First-principles data

Compound & Symmetry & Case & experimental value & Method & Remark & Result \\
\hline
CaFe2O4 & Pnma & (100) surface, ending in Ca over O, from the bulk band edges & - & HSE06 & - & surface ionization potential 5.17 eV \\
SrMgZnGa$_2$ & I$\bar{4}$m2 & - & - & optB88-vdW & - & frequency of the lowest Γ-point optical mode (negative values denote imaginary frequencies) 90.81 1/cm \\
monoclinic NbAs$_2$(001)/trigonal AgScSe$_2$(10$\bar{1}$0) & - & - & - & r2SCAN+rVV10 with HSE06 band edges & this method failed a lab check: a barrier's change between two metals on one substrate & Schottky barrier Φ$_n$ 0.640 eV; Schottky barrier Φ$_p$ 0.711 eV \\
FePd2Te2 & Ibam & - & - & r²SCAN & - & electric field gradient (EFG) V$_{zz}$ at tellurium nuclei -15.6 ×10²¹ V/m²; electric field gradient asymmetry η at the tellurium nucleus 0.09 \\
NaScO2 & I-42d & - & - & HSE06 & - & frequency of the lowest Γ-point optical mode (negative values denote imaginary frequencies) 174.7 1/cm \\
Ta3AlC2 & P63/mmc & - & density 12.2 g/cm³ (theoretical density from lattice parameters) & r²SCAN & - & ρ 12.46 g/cc; energy above the lowest-energy combination of other phases -14 meV/atom; energy of cohesion 7.73 eV atom⁻¹; N(E$_F$) 0.07 per eV per atom \\
Mg5Zn3 & C2/m & - & - & r²SCAN & - & ρ × λ (worst axis) 13.0 ×10⁻¹⁶ Ω m² \\
Cs3U2NpSe6 & C2/m & - & - & r2SCAN+rVV10 & - & mean Bader effective charge Q$_B$ of Cs 0.77 e; mean Bader effective charge Q$_B$ of U 1.84 e; mean Bader effective charge Q$_B$ of Np 1.79 e; mean Bader effective charge Q$_B$ of Se -1.29 e \\